formula; space group; system; theory; remark; result; expt.
Cu2AlGaO4; P-3m1, trigonal; superlattice period 1 + 1; DFT-HSE06; doubtful: two programs disagree under PBEsol; directionally averaged hole effective mass (harmonic mean) 2.842 mₑ; -
Pm-3m PrCd(100) deposited on P42/nmc ZrO2(100); -; -; r2SCAN+rVV10; this method failed a lab check: work of separation; work of interfacial separation 1.63 J m⁻²; -
Cu2O; Pn-3m, cubic; pair made of substitutional Na on the Cu site and a H interstitial; DFT-r2SCAN; -; "Eb ((Na_Cu-H_i)^{•} formed from Na_Cu^{×} + H_i^{•}, positive if bound) 0.09 eV; Eb ((Na_Cu-H_i)^{×} formed from Na_Cu^{×} + H_i^{×}, positive if bound) 0.15 eV"; -
PdNi2Sn; P4/mmm, tetragonal; -; DFT-HSE06; -; formation energy from the elements -0.30 eV per atom; -
RbK5Bi2; P3m1; -; r2SCAN+rVV10 shifted to the HSE06 gap; -; "computed energy difference ΔE (absorption onset minus band gap) 0.15 eV; absorption threshold for vertical transitions at α = 10 μm⁻¹ 1.75 eV; α_direct at λ = 589 nm 36 per μm; ideal solar cell efficiency η (thickness L = 0.5 μm, direct absorption) 12.6 %"; -
P63/mmc Zr(10-11) deposited on I4/mcm Nb5Ge3(110), coincidence cell 2; -; -; r2SCAN+rVV10; -; "work of interfacial separation 3.77 J m⁻²; shortest distance across the interface 2.66 Å; contact potential difference Φ(Zr) − Φ(Nb5Ge3) -0.643 eV"; -
Pd13Si2(100) slab; P-1, triclinic; film 9.7 angstroms in thickness; DFT-PBEsol; -; electronic density of states near the Fermi level (within about 0.2 eV) 0.909 states/eV per atom; -
MgGaAlSe4; I-4; -; r2SCAN+rVV10; -; single-crystal elastic constant C16 2.0 GPa; -
La2TeS2; P-3m1, trigonal; -; HSE06+D3; -; computed band-gap energy 2.57 eV; -
Zn2Mo3O8; P63mc, hexagonal; -; DFT-r2SCAN; -; "refractive index n⊥ for polarisation normal to c 2.659; refractive index for light polarized along the c axis 2.124"; -
NdMnGeH; P4/nmm, tetragonal; -; DFT-r2SCAN; -; "shear modulus 57.8 GPa; modulus of elasticity in tension 139 GPa; Poisson's ratio (μ) 0.21; density 6.78 g cm⁻³; bulk modulus B 76.9 GPa; universal anisotropy 0.62"; -
La2SbTe; P4/mmm, tetragonal; -; r2SCAN+rVV10; -; resistivity × MFP, worst axis 23.7 ×10⁻¹⁶ Ω m²; -
Mg4RhAu2Ag; R-3m, rhombohedral; -; v2-sregTM; -; electronic density of states near the Fermi level (within about 0.4 eV) 0.341 states/eV per atom; -
CaSc2VO6; P1, triclinic; -; r2SCAN+U; -; "single-crystal elastic constant C44 73.9 GPa; single-crystal elastic constant C55 69.6 GPa; single-crystal elastic constant C66 76.0 GPa; single-crystal elastic constant C14 6.3 GPa; single-crystal elastic constant C15 -14.0 GPa; single-crystal elastic constant C16 1.3 GPa"; -
La2CuFeO6; C2/m; -; r2SCAN+U; -; "magnitude of e²qQ/h at the Cu site 3.51 MHz; Cu NQR frequency ν_NQR (highest line) 1.77 MHz; main component Vzz of the EFG tensor at Fe -0.58 ×10²¹ V/m²; asymmetry parameter η of the Fe EFG tensor 0.42"; -
Na2ScCl5; Cmcm, orthorhombic; -; r2SCAN+rVV10; -; "magnitude of e²qQ/h at the Sc site 24.3 MHz; Sc NQR frequency ν_NQR (highest line) 5.20 MHz"; -
monoclinic V6C5; C2/m, monoclinic; -; DFT-r2SCAN; -; formation energy from the elements -0.71 eV per atom; -
ZrAlSb2; Amm2; -; DFT-r2SCAN; -; "single-crystal elastic constant C11 141 GPa; single-crystal elastic constant C12 69.1 GPa; single-crystal elastic constant C13 51.4 GPa; single-crystal elastic constant C22 152 GPa; single-crystal elastic constant C23 26.7 GPa; single-crystal elastic constant C33 151 GPa"; -
a-Se-As-Si-Ge (27 at.% As, 10 at.% Si and 9 at.% Ge, balance Se); -; -; r2SCAN+rVV10; "a learned potential made the glass; this method failed its lab check; its conductivities tend to be low"; "kAF (T = 100 K) 0.126 W m⁻¹ K⁻¹; kAF (T = 150 K) 0.134 W m⁻¹ K⁻¹; kAF (T = 200 K) 0.138 W m⁻¹ K⁻¹; kAF (T = 250 K) 0.140 W m⁻¹ K⁻¹; kAF (T = 400 K) 0.142 W m⁻¹ K⁻¹; kAF (T = 500 K) 0.143 W m⁻¹ K⁻¹"; -
AgNbO3/SrSnO3 heterostructure grown on GdScO3(001); -; -; a dielectric-dependent hybrid + spin-orbit coupling; this method failed a lab check: barrier for electrons; Ec(SrSnO3) - Ec(AgNbO3) 0.842 eV; -
YCuSe2; P2/m, monoclinic; -; DFT-r2SCAN; -; "E_hull 7 meV atom⁻¹; cohesive energy 4.69 eV per atom; density 5.57 g cm⁻³"; YCuSe2 (trigonal, P-3): density = 5.57 g/cm³ (X-ray)
TiCr2AlC2; P63/mmc; at 5 GPa; PBEsol+SOC; -; magnetic moment 0.12 μB per atom; -
Cs2NaVS4; P21/m, monoclinic; -; DFT-HSE06; -; computed band-gap energy 2.64 eV; -
BaPbZr2O6; Imm2, orthorhombic; -; DFT-PBEsol; -; "directionally averaged hole effective mass (harmonic mean) 1.175 mₑ; maximum zone-centre vibrational frequency of the computational cell 787.8 cm-1"; -
Cd7MgS7Se; R3m, rhombohedral; -; DFT-HSE06; doubtful: it includes the strain energy of another functional's geometry; formation energy from the elements -0.83 eV per atom; -
Au4AgCuAl2; R-3m, rhombohedral; [11-20], [1-100] shear strain component = +6.75%; MACE-MPA-0 (machine-learned potential); -; "E_strain 6.708 meV atom⁻¹; τ_shear 1.946 GPa"; -
cubic BaBiO3; Fm-3m; holes; HSE06 + spin-orbit coupling; -; "S at carrier concentration 1e+18 cm⁻³ and T = 900 K -48 μV K⁻¹; S at carrier concentration 1e+19 cm⁻³ and T = 900 K -15 μV K⁻¹; S at carrier concentration 1e+20 cm⁻³ and T = 900 K 205 μV K⁻¹; S at carrier concentration 1e+21 cm⁻³ and T = 900 K 118 μV K⁻¹"; -
BaZn2AsSb; P4/nmm; (100) surface, 7.3 Å film; DFT-HSE06; -; electronic density of states near the Fermi level (within about 0.2 eV) 0.304 states/eV per atom; -
NaMg(SO4)F; C2/c, monoclinic; -; DFT-r2SCAN; -; "single-crystal elastic constant C44 28.2 GPa; single-crystal elastic constant C55 49.5 GPa; single-crystal elastic constant C66 37.0 GPa; single-crystal elastic constant C15 12.6 GPa; single-crystal elastic constant C25 -0.6 GPa; single-crystal elastic constant C35 -10.4 GPa"; -
P63/mmc Ti2AlC(0001) on I-4 BAsO4(100); -; -; r2SCAN+rVV10 with HSE06 band edges; this method failed a lab check: a barrier's change between two metals on one substrate; "n-type Schottky barrier 1.83 eV; p-type Schottky barrier 4.91 eV"; -
Hf2TiZnN; P4/mmm, tetragonal; -; DFT-r2SCAN; -; resistivity × MFP, worst axis 18.6 ×10⁻¹⁶ Ω m²; -
Cs2Al2P2S; C2/m, monoclinic; -1% (001) biaxial strain; DFT-r2SCAN; -; lowest q = 0 optical phonon frequency ν_opt (minus sign if imaginary) 51.15 cm-1; -